Computed values

Compound, Space group, Method, Remark, Result
ZnSnN2, P-6m2, vdW-DF-cx, -, unit cell volume 58.95 Å³; number of atoms in the cell 4; volume per atom 14.74 Å³
Sr2Pd3Ga5, "Ibam, No. 72", r2SCAN, -, unit cell volume (Z = 4) 796.0 Å³
GeHf4S7Se3, "P3m1, No. 156", r2SCAN+rVV10, -, unit cell volume (15 atoms) 339.1 Å³
AgMnAs2O7, "C2, No. 5", r2SCAN+U, -, unit cell volume 276.8 Å³; number of formula units Z 2
Zr2Al3C4, "P63/mmc, No. 194", MACE-MPA-0 (machine-learned potential), -, unit cell volume 217.6 Å³; number of formula units Z 2
Mn2Ag5Ga, "Pbam, No. 55", PBEsol, not the ground state, unit cell volume (16 atoms) 256.7 Å³
TiFeB2, "P21/c, No. 14", r2SCAN, -, unit cell volume 150.7 Å³; number of atoms in the cell 16
ZrO2, "Pnma, No. 62", rigid-ion Morse (force field), -, unit cell volume 264.6 Å³; number of atoms in the cell 12
Ga2Te5, "I4/m, No. 87", MACE-MPA-0 (machine-learned potential), -, unit cell volume 459.6 Å³; number of formula units Z 2
W2CuGaAl4, P-4m2, r2SCAN, -, unit cell volume 114.9 Å³; number of formula units Z 1
AlNbSe4I4, "P-1, No. 2", r2SCAN+rVV10, -, unit cell volume 700.0 Å³; number of formula units Z 2
double perovskite Ba2YSbO6, -, PBEsol, -, unit cell volume (40 atoms) 592.4 Å³
LuZn3WN5, "P21, No. 4", r2SCAN, -, unit cell volume 259.0 Å³; number of atoms in the cell 20
NaCrSe2, R-3m, SevenNet-l3i5 (machine-learned potential), -, unit cell volume (hexagonal axes) 253.8 Å³; number of atoms in the cell 12; volume per atom 21.15 Å³
In6Se7, P21/m, PBEsol, -, unit cell volume (26 atoms) 658.5 Å³; volume per atom 25.33 Å³
SnO2, "P42/nmc, No. 137", PET-OMAD-S (machine-learned potential), -, unit cell volume 68.59 Å³; number of atoms in the cell 6
BaLaAu10, "Pmmm, No. 47", PET-MAD-S 1.6 (machine-learned potential), -, unit cell volume (Z = 1) 262.9 Å³
NaYCoWO6, P21, r2SCAN+U, -, unit cell volume 230.2 Å³; number of atoms in the cell 20
NaAuC2, "P4/mmm, No. 123", r2SCAN, -, unit cell volume (Z = 1) 72.79 Å³
ReCo8, I4/mmm, r2SCAN, -, unit cell volume 203.6 Å³; number of atoms in the cell 18
MgCrO4, Cmcm, r2SCAN+U, -, unit cell volume (Z = 4) 289.4 Å³
PaCBr, P4/nmm, r2SCAN+rVV10, -, unit cell volume 123.7 Å³; number of atoms in the cell 6; volume per atom 20.62 Å³
KSe, "P63/mmc, No. 194", r2SCAN+D3(BJ), -, unit cell volume (8 atoms) 263.1 Å³
BaMg2Sb2, "P-3m1, No. 164", PBE+D3(BJ), -, unit cell volume 160.8 Å³; number of formula units Z 1